Formula & Space group & Case & Method & Result \\
\hline
InN8Sc7 & I4/mmm, No. 139 & - & DFT-PBEsol & volume 11.3 Å³/atom \\
K2S3 & Cmc21 & at 300 K & r2SCAN+rVV10 & lattice thermal conductivity (a) 1.3 W/(m K); lattice thermal conductivity (b) 1.2 W/(m K); lattice thermal conductivity (c) 1.0 W/(m K) \\